Calculated properties

Q: What does DFT (LDA) give for Al1 N2 Y1 [P-6m2, No. 187]?
A: The unit cell volume is 54.03 Å³ and the number of atoms in the cell is 4.

Task: estimate the DFT (r2SCAN) result for Co1 Cr1 P1 [P-62m, No. 189].
Answer: conventional cell volume (9 atoms) 103.2 Å³

Task: estimate the vdW-DF-cx result for Ca3 O4 Zn1 [Pmm2, No. 25].
Answer: cell volume V (Z = 1) 120.9 Å³

Q: What does PET-OMat-S (machine-learned potential) give for As1 Pb1 Sr1 [Cmcm, No. 63]?
A: The conventional cell volume is 366.9 Å³ and the number of formula units Z is 4.